First-principles data

monoclinic ZrO2 in P21/c, gallium at the zirconium position next to silicon at the zirconium position by hybrid DFT (HSE06) (remark: some electrons of Ga_Zr–Si_Zr(-3) may be the host's own; the host may rearrange around Ga_Zr–Si_Zr(-3); a level of Ga_Zr–Si_Zr may be missing) -> metastable ε(3−/2−) − Ev 4.96 eV
CaF2 in Fm-3m, yttrium at the calcium position by hybrid DFT (HSE06) -> metastable ε(0/+) − Ev 8.88 eV, metastable Ec − ε(0/+) 0.57 eV
m-HfO2, calcium at the hafnium position next to scandium at the hafnium position by DFT (r2SCAN) (remark: the host may rearrange around Ca_Hf–Sc_Hf(-1)) -> metastable ε(2−/−) − Ev 0.94 eV
beta-Si3N4 in P63/m, P on Si's site next to P on Si's site by hybrid DFT (HSE06) -> metastable ε(+/2+) − Ev 3.52 eV, metastable Ec − ε(+/2+) 2.25 eV, metastable ε(0/+) − Ev 2.25 eV, metastable Ec − ε(0/+) 3.52 eV, metastable ε(−/0) − Ev 4.87 eV, metastable Ec − ε(−/0) 0.91 eV
θ-Al2O3 in C2/m, Mg on Al's site next to Si on Al's site by DFT (r2SCAN) -> metastable ε(2−/−) − Ev 5.73 eV
HfSiO4 in I41/amd, vacancy of O next to a vacancy of Si by hybrid DFT (HSE06) (remark: v_O–v_Si can rearrange into a lower defect) -> metastable ε(−/0) − Ev 2.49 eV, metastable Ec − ε(−/0) 4.75 eV, metastable ε(2−/−) − Ev 2.48 eV, metastable Ec − ε(2−/−) 4.76 eV
GaAs, beryllium at the gallium position next to an arsenic monovacancy by hybrid DFT (HSE06) -> metastable ε(+/2+) − Ev 0.53 eV, metastable Ec − ε(+/2+) 0.82 eV, metastable ε(0/+) − Ev 0.10 eV, metastable Ec − ε(0/+) 1.25 eV, metastable ε(−/0) − Ev 1.15 eV, metastable Ec − ε(−/0) 0.20 eV
monoclinic Ga2O3, lithium at the gallium position next to lithium at the gallium position by hybrid DFT (HSE06) -> metastable ε(2−/−) − Ev 2.19 eV, metastable Ec − ε(2−/−) 2.00 eV, metastable ε(3−/2−) − Ev 2.17 eV, metastable Ec − ε(3−/2−) 2.01 eV